SmBi2O4Br (P4/mmm), Sr on Sm's site / the study of a defect (r2SCAN, against HSE06's band edges, with one trapped carrier's self-interaction removed) / defect's formation energy in mid-gap, under the growth that favours it 0.82 eV